Computed values

When ZrTi3Fe2 (P4/mmm) is calculated with r²SCAN, the plasma energy is 3.79 eV, the rms band velocity at the Fermi level is 3.09 ×10⁵ m/s, the ρ_0 × λ is 11.4 ×10⁻¹⁶ Ω m², the minimum unscreened plasma frequency is 2.56 eV, the plasma frequency along the direction where it is highest is 4.27 eV and the ρλ along the most favorable axis is 9.06 ×10⁻¹⁶ Ω m². We ran r²SCAN on CaNbSi2O7 (C2) and found that its vibrational Helmholtz energy A_vib at 50 K is 86 meV/atom, its vibrational Helmholtz energy A_vib at 100 K is 84 meV/atom, its vibrational Helmholtz energy A_vib at 200 K is 77 meV/atom, its vibrational Helmholtz energy A_vib at 298 K is 64 meV/atom, its vibrational Helmholtz energy A_vib at 600 K is -9 meV/atom and its vibrational Helmholtz energy A_vib at 1000 K is -158 meV/atom. We ran r²SCAN on LiVTe2 (C2/m) and found that its L* is 65, its CIELAB a* is -2, its b* coordinate in CIELAB colour space is 0.00 and its CIELAB chroma is 2. We ran r²SCAN on VSrCsO₄ (P2₁/m) and found that its formation energy relative to the convex hull is 22 meV/atom, its cohesion energy is 5.46 eV/atom and its density ρ is 3.97 g/cc. We ran r2SCAN+rVV10 on a neutral Pt vacancy (site 3 of 4) in Pt4SSe4Te3 (Pm) (24-atom cell) and found that its mean radial shift ⟨Δr⟩ of the defect's first neighbours (negative if inward) is -0.086 Å and its maximum atomic displacement in the host lattice is 0.608 Å. In the lab, Ti2AgLa5O7S5 (Pnma) shows a band gap of 2.2 eV. When Ti₂AgLa₅O₇S₅ (Pnma) is calculated with HSE06, the calculated E_g (direct) is 2.74 eV and the calculated band gap in the presence of spin-orbit coupling is 2.70 eV. When ZnCdLi₂P₂ (R3m) is calculated with r²SCAN, the formation energy relative to the convex hull is 17 meV/atom, the cohesion energy is 2.68 eV/atom and the density ρ is 4.09 g/cc. When Tc(101̄0) covered by BaNb₄O₆(001) is calculated with r2SCAN+rVV10, the ideal work of separation is 2.44 J/m², the shortest interfacial contact distance is 2.12 Å and the contact potential difference (CPD) is -1.41 eV. When AgMoSi₂ (P2₁) is calculated with r²SCAN, the volume per atom is 15.0 Å3/atom. When ScOsGe (P-62m) is calculated with PBEsol + SOC, the a-axis resistivity at 300 K is 530 μΩ·cm and the resistivity parallel to c at 300 K is 37 μΩ·cm. We ran HSE06 on PaCoI₆ (P3̄1m) and found that its calculated E_g (direct) is 1.60 eV and its calculated band gap in the presence of spin-orbit coupling is 1.44 eV. When holes in In₂CaBa₂O₆ (I4/mmm) is calculated with r2SCAN + SOC, the Seebeck coefficient S at T = 300 K and doping concentration 1e+18 cm⁻³ is 541 μV/K, the Seebeck coefficient S at T = 300 K and doping concentration 1e+19 cm⁻³ is 344 μV/K, the Seebeck coefficient S at T = 300 K and doping concentration 1e+20 cm⁻³ is 155 μV/K and the Seebeck coefficient S at T = 300 K and doping concentration 1e+21 cm⁻³ is 47 μV/K. When ScZr2In (I4/mmm) is calculated with r²SCAN, the Néel temperature is 159 K, the T_MFA is 186 K, the Weiss temperature is -0.75 K, the width of the magnon spectrum is 141 meV and the highest magnon speed is 45 km/s. When RhNiMg₄La₂ (Amm2) is calculated with r²SCAN, the average QTAIM atomic volume of La is 26.6 Å³, the average QTAIM atomic volume of Mg is 12.3 Å³, the average QTAIM atomic volume of Ni is 36.9 Å³ and the average QTAIM atomic volume of Rh is 41.9 Å³. When SnSi3 (Cm) (+3% biaxial strain in the (001) plane) is calculated with r²SCAN, the E_strained − E_unstrained is 19.99 meV/atom and the mean in-plane stress (negative in compression) is 4.391 GPa. We ran r2SCAN+U on 2H-CuFeO2 (P63/mmc) (at 300 K) and found that its ω at 50% κ_ph accumulation is 67 cm⁻¹ and its ω at 90% κ_ph accumulation is 189 cm⁻¹. We ran r²SCAN on Ga₁₁BiBa₂O₂₀ (Cm) and found that its hole effective mass at 23° from the normal to the ab plane is 11 m₀, its hole effective mass along b is 13 m₀ and its hole mass along an axis tilted 8° from [101̄] is 18 m₀. When Hf2ZrRu3 (P4/mmm) is calculated with r²SCAN, the L* is 76, the CIELAB a* is 2, the b* coordinate in CIELAB colour space is 3 and the CIELAB chroma is 4. When AlZnPd₆ (P4/mmm) is calculated with r²SCAN, the compression modulus is 176 GPa. When Zn₃CdMgSe₅ (Imm2) is calculated with PET-MAD-S 1.6 (machine-learned potential), the volume per atom is 24.6 Å3/atom. We ran r2SCAN-L on AlPd₆Y (P4/mmm) (remark: doubtful: it includes the strain energy of another functional's geometry) and found that its formation enthalpy is -0.70 eV/atom. When Bi3S3O2 (I4/mmm) is calculated with rVV10, the calculated energy band gap is 0.37 eV. When the 4H-SiC–Al₀.₆P₀.₄O₁.₁₆N₀.₅ interface is calculated with r2SCAN with hybrid band edges (remark: a learned potential made the glass), the hole barrier height is 1.714 eV. When the (100) Ir₂LaSi surface (Cmcm) (terminated by Ir2LaSi over Ir2LaSi) is calculated with r²SCAN, the surface energy is 1.82 J/m². We ran r²SCAN on Zn₇Cu₂Hf₃ (R3̄m) and found that its N(E_F) with SOC is 0.48 per eV per atom and its SOC-corrected cohesive energy is 3.24 eV/atom. When Ag₆Si₂O₇ (silver pyrosilicate) (P2/c) is calculated with r²SCAN, the formation enthalpy is -1.29 eV/atom. When Na5SiP3 (P21/c) is calculated with r²SCAN, the EFG tensor eigenvalue V_zz for Si is -1.50 ×10²¹ V/m² and the η_Q(Si) is 0.94. When Al₁₀Ru₂Hf (Cmcm) is calculated with r²SCAN, the volume per atom is 15.5 Å3/atom. When SrGaPO (P3m1) is calculated with HSE06, the calculated lowest direct bandgap is 2.983 eV. When GaZn₂Ag₆ (C2/c) is calculated with r²SCAN, the ρ × λ (worst axis) is 13.0 ×10⁻¹⁶ Ω m². We ran r2SCAN+U on Ni₃Zn₃Cd₂Mg₁₃O₂₁ (Cm) (remark: the magnetic order is undecided) and found that its largest local moment is 1.68 μ_B, its volume magnetization μ_0M is 0.17 T and its magnetic energy difference ΔE = E_other − E_FM (lowest-energy other order) is 0.0 meV per magnetic atom. When the (100) Al₂GaV₅ surface (I4/mmm) (d_slab = 9.1 Å) is calculated with r²SCAN, the mean density of states in a window of roughly ±0.2 eV centred on E_F is 0.812 states/eV per atom.